Simulation summary

According to r2SCAN, the (110) surface of jadeite (NaAlSi2O6) in C2/c (ending in O over AlO) has an out-of-plane displacement of outer oxygen atoms (positive away from the slab centre) of 0.08 angstrom.
At the r2SCAN level, the (010) surface of Y2O2(O2) in C2/m (ending in YO2 over YO2) shows an out-of-plane displacement of outer yttrium atoms (positive away from the slab centre) of -0.14 angstrom and an out-of-plane displacement of outer oxygen atoms (positive away from the slab centre) of -0.02 angstrom.
According to r²SCAN+rVV10, a monoclinic TaSe3(100) slab in #11 (terminated by half a layer of Se over half a layer of Se and Ta) has an out-of-plane displacement of outer selenium atoms (positive away from the slab centre) of -0.36 angstrom.
At the r²SCAN+U level, a triclinic SrZnCr(PO4)2(-111) slab in #2 (terminated by Zn (out of ZnO) over O (out of ZnO) and O) shows an out-of-plane displacement of outer zinc atoms (positive away from the slab centre) of -0.51 angstrom.
At the r2SCAN level, a tetragonal Ca4AsNSe(100) slab in #107 (terminated by Ca4AsNSe over Ca4AsNSe) shows an out-of-plane displacement of outer nitrogen atoms (positive away from the slab centre) of -0.01 angstrom, an out-of-plane displacement of outer arsenic atoms (positive away from the slab centre) of -0.23 angstrom and an out-of-plane displacement of outer selenium atoms (positive away from the slab centre) of -0.24 angstrom.
According to r2SCAN, a hexagonal LiMg4Ru2H13(0001) slab in #194 (terminated by MgH3 over Ru) has an out-of-plane displacement of outer magnesium atoms (positive away from the slab centre) of -0.34 angstrom and an out-of-plane displacement of outer hydrogen atoms (positive away from the slab centre) of 0.08 angstrom.
According to r2SCAN, the (110) surface of Cu3Zn in Pm-3m (ending in half a plane of Cu over CuZn) has an out-of-plane displacement of outer copper atoms (positive away from the slab centre) of -0.22 angstrom.
According to r2SCAN, the (110) surface of Ca3Al2As4 in C2/c (ending in As over Al) has an out-of-plane displacement of outer arsenic atoms (positive away from the slab centre) of 0.18 angstrom.
At the r²SCAN+rVV10 level, a rhombohedral LaAgTeS(10-14) slab in #166 (terminated by AgS over LaTe) shows an out-of-plane displacement of outer silver atoms (positive away from the slab centre) of -1.18 angstrom and an out-of-plane displacement of outer sulfur atoms (positive away from the slab centre) of 0.12 angstrom.
According to r2SCAN, an orthorhombic BaIrIn2(001) slab in #63 (terminated by In over BaIr) has an out-of-plane displacement of outer indium atoms (positive away from the slab centre) of -0.11 angstrom.
At the r2SCAN level, an orthorhombic CaMg4Ag(100) slab in #51 (terminated by half a layer of Mg over Mg and CaMgAg) shows an out-of-plane displacement of outer magnesium atoms (positive away from the slab centre) of -0.12 angstrom.
According to r²SCAN+rVV10, a β-K2SO4-type Cs2ZnCl4(001) slab (terminated by Cs over 2 Cl) has an out-of-plane displacement of outer cesium atoms (positive away from the slab centre) of 0.05 angstrom.
According to r2SCAN, an orthorhombic NbNiB(010) slab in #63 (terminated by Ni over Nb) has an out-of-plane displacement of outer nickel atoms (positive away from the slab centre) of -0.05 angstrom.
At the r²SCAN+rVV10 level, an orthorhombic ZnC4N6(001) slab in #62 (terminated by N (out of C2N) over 2 C (out of C2N) and N) shows an out-of-plane displacement of outer nitrogen atoms (positive away from the slab centre) of 0.00 angstrom.
According to r2SCAN, a monoclinic Zr2Nb2C3(20-1) slab in #12 (terminated by Zr over C) has an out-of-plane displacement of outer zirconium atoms (positive away from the slab centre) of -0.19 angstrom.
At the r²SCAN+rVV10 level, a monoclinic Ba3NiAu(001) slab in #12 (terminated by Au over Ba) shows an out-of-plane displacement of outer gold atoms (positive away from the slab centre) of -0.29 angstrom.